formula	space group	functional	isotropic average of the static dielectric tensor	average polar optical phonon energy ħω_po [meV]	mean phonon frequency [meV]
magnesium cadmium sulfide Mg2CdS3	Fdd2	r2SCAN meta-GGA	7.1	44	28